DFT results

crystal; space group; theory; result
KAgCrF6; Imma; PBE+U; "unit cell volume 566.3 Å³; number of formula units Z 4; volume per atom 15.73 Å³"
thortveitite-type In2Ge2O7; #12; vdW-DF; conventional cell volume (22 atoms) 311.5 Å³
Pb2ZrTiO6; I4mm; r2SCAN meta-GGA; "unit cell volume (20 atoms) 271.8 Å³; volume per atom 13.59 Å³"
Zr2CuGe2; C2/m; r2SCAN meta-GGA; volume of the unit cell (Z = 4) 344.2 Å³
trigonal Mg2 P2 Sr1; #164; AM05; "unit cell volume 115.8 Å³; number of formula units Z 1; volume per atom 23.16 Å³"
Fe2MnGa; Fm-3m; DFT-LDA; "unit cell volume 170.7 Å³; number of atoms in the cell 16; volume per atom 10.67 Å³"
trigonal As3 Ga4 In2 Sb3; #156; DFT (PBEsol); "conventional cell volume 329.3 Å³; number of formula units Z 1; volume per atom 27.44 Å³"
Ga3AlN4; Pm; PET-OMAD-S (machine-learned potential); unit cell volume (8 atoms) 89.22 Å³
tetragonal Cu2 Ra1 Si2; #139; r2SCAN meta-GGA; "unit cell volume 214.7 Å³; number of formula units Z 2"
orthorhombic Er1 Pd1 Si1; #59; r2SCAN meta-GGA; "unit cell volume 437.0 Å³; number of formula units Z 8; volume per atom 18.21 Å³"
C15 TaV2; -; r2SCAN meta-GGA; "unit cell volume 357.8 Å³; number of formula units Z 8"
LaRuIrAsP; C2221; r2SCAN+SOC; "volume of the unit cell 374.3 Å³; number of formula units Z 4"
Cu2ZnGeS4; P-42m; r2SCAN meta-GGA; cell volume V (8 atoms) 148.0 Å³
C7H11N3O2S; P-1; r2SCAN+rVV10; "unit cell volume 445.4 Å³; number of formula units Z 2"
tetragonal Cd1 Cr1 Pt2; #123; PET-OMat-S (machine-learned potential); "volume of the conventional unit cell 62.19 Å³; number of formula units Z 1"
C10H12CdN10O4S2; P21/c; r2SCAN+rVV10; unit cell volume (78 atoms) 868.9 Å³
BeHg3SeTe3; R3m; r2SCAN meta-GGA; "volume of the conventional unit cell (hexagonal axes) 736.9 Å³; number of formula units Z 3; volume per atom 30.70 Å³"
tetragonal Na1 Rh2 Sb1 Zn1; #139; r2SCAN+rVV10; unit cell volume (20 atoms) 359.8 Å³
tetragonal Cu1 Pt6 W1; #123; r2SCAN meta-GGA; "unit cell volume 118.7 Å³; number of atoms in the cell 8"
hexagonal As1 Ca1 Cd1 H1; #186; r2SCAN+D3(BJ); "unit cell volume 158.2 Å³; number of atoms in the cell 8"
LiEr3Ir2; P4/mmm; r2SCAN meta-GGA; unit-cell volume (6 atoms) 128.5 Å³
tetragonal Au1 Hf2 W1; #123; DFT (PBEsol); "unit cell volume 73.55 Å³; number of atoms in the cell 4"
orthorhombic Si6 Ta2 Ti1; #21; PET-OMat-S (machine-learned potential); "unit cell volume 261.6 Å³; number of atoms in the cell 18; volume per atom 14.53 Å³"
trigonal Hf3 O2 S2 Zr1; #156; MACE-MPA-0 (machine-learned potential); "conventional cell volume 120.3 Å³; number of formula units Z 1"